Computed values

Q: What does r2SCAN give for CaNi4Ga8 [I4/mmm, No. 139]?
A: The cell volume (Z = 2) is 370.0 Å³.

Q: What does PBEsol give for LaCo2SiN [Cmcm, No. 63]?
A: The cell volume (20 atoms) is 270.8 Å³.